DFT results

LiNdTi2O6 (R3) by DFT-r2SCAN => formation energy -3.28 eV/atom
MnNiO6Tc2 (R3) by DFT-r2SCAN => formation energy -1.62 eV/atom
As4Ga4HgSe (R3m) by r2SCAN+rVV10 => formation energy -0.40 eV/atom
AuBiFN (P3m1) by r2SCAN+D4 (remark: doubtful: it includes the strain energy of another functional's geometry) => formation energy 0.10 eV/atom